First-principles data

According to PET-OMAD-S (machine-learned potential), PbSnCdTe3 (I4mm) has a unit-cell volume (Z = 2) of 366.2 Å³.

At the DFT-LDA level, Hf2Sn2S5Se3 (Pm) shows a volume of the unit cell of 268.5 Å³ and a number of formula units Z of 1.